Q: What does r2SCAN+rVV10 with HSE06 band edges give for a P-3m1 Pr2O3 (01-11)/P21/c TaON (100) heterostructure (remark: 4f levels left out)?
A: The E_v(Pr2O3) - E_v(TaON) is -0.358 eV and the E_c(Pr2O3) - E_c(TaON) is 1.76 eV.